First-principles data

When a Ba monovacancy in Ba<sub>2</sub>(BO<sub>3</sub>)Br [P-3m1, no. 164] (crystallographic site 2d, x/a = 1/3, y/b = 2/3, z/c = 0.07) is calculated with HSE06 (remark: further charges may be stable), the charge-state transition level (-/2-) referenced to the VBM is 0.87 eV and the charge-state transition level (-/2-) under the CBM is 4.02 eV.